Crystal  Space group  Method  Result
PdPb2  I4/mcm  DFT (PBEsol)  unit cell volume (Z = 4) 275.0 Å³
orthorhombic Zr4IrPt3Au4  Amm2, orthorhombic  DFT-LDA  unit cell volume (24 atoms) 412.8 Å³
monoclinic Rb2HfO3  C2/m, monoclinic  DFT (r2SCAN)  unit cell volume 403.2 Å³; number of formula units Z 4; volume per atom 16.80 Å³
tetragonal MgCdGe2P4  I-4, tetragonal  DFT (r2SCAN)  unit cell volume 355.4 Å³; number of formula units Z 2
monoclinic CdMnPI  Cm, monoclinic  DFT (PBEsol)  unit cell volume (Z = 2) 189.6 Å³; volume per atom 23.70 Å³
triclinic Sr4PtAu  P-1, triclinic  MACE-MPA-0 (machine-learned potential)  unit cell volume (Z = 1) 249.0 Å³
orthorhombic CrCo3Rh5  Imm2, orthorhombic  DFT (r2SCAN)  unit cell volume 233.5 Å³; number of atoms in the cell 18; volume per atom 12.97 Å³
tetragonal MnCuAl2  P4/mmm, tetragonal  hybrid DFT (HSE06)  unit cell volume 56.50 Å³; number of formula units Z 1; volume per atom 14.13 Å³
Ba2CPNI2  Cm  DFT (r2SCAN)  unit cell volume (14 atoms) 484.3 Å³; volume per atom 34.59 Å³
orthorhombic Cs2PdI2Br4  Imm2, orthorhombic  r²SCAN+rVV10  unit cell volume 635.0 Å³; number of atoms in the cell 18
orthorhombic CdHgZnTe3  Imm2, orthorhombic  revPBE  unit cell volume (Z = 2) 426.3 Å³; volume per atom 35.53 Å³
Mn2VO5  C2/c  hybrid DFT (HSE06)  unit cell volume 390.4 Å³; number of formula units Z 4
orthorhombic In5Sb4Bi  Imm2, orthorhombic  DFT (PBEsol)  unit cell volume 706.2 Å³; number of atoms in the cell 20
tetragonal RbMg4P2As  P4/mmm, tetragonal  MS1  unit cell volume (Z = 1) 203.7 Å³
pyroxene CaMnGe2O6  -  r²SCAN+U  unit cell volume 496.8 Å³; number of atoms in the cell 40
trigonal SnSSe  P3m1, trigonal  PBE+D3(BJ)  unit cell volume (6 atoms) 143.8 Å³